At the r2SCAN+rVV10 level, YTeSe in Cmcm, no. 63 shows a unit cell volume of 367.8 Å³, a number of atoms in the cell of 12 and a volume per atom of 30.65 Å³.
At the r2SCAN+rVV10 level, Ca3La2Pb3 in P6_3/mcm, no. 193 shows a unit cell volume (Z = 2) of 552.0 Å³.
According to DFT-r2SCAN, Sr6IrPt2 in P-62m, no. 189 has a unit cell volume of 271.7 Å³ and a number of atoms in the cell of 9.
According to AM05, InGa3As2Sb2 in P3m1, no. 156 has a unit cell volume of 220.6 Å³ and a number of formula units Z of 1.
At the PET-OMat-S (machine-learned potential) level, TiMoN2 in Amm2, no. 38 shows a unit cell volume of 158.0 Å³ and a number of formula units Z of 4.
According to PBE+D3, NaIn(TeO3)2 in Pbca, no. 61 has a unit cell volume (80 atoms) of 1207 Å³ and a volume per atom of 15.09 Å³.
At the DFT-r2SCAN level, SiGe3O8 in C2, no. 5 shows a unit cell volume of 348.6 Å³ and a number of formula units Z of 2.
According to DFT-r2SCAN, Ir5Al in Cmmm, no. 65 has a unit cell volume (Z = 2) of 169.4 Å³.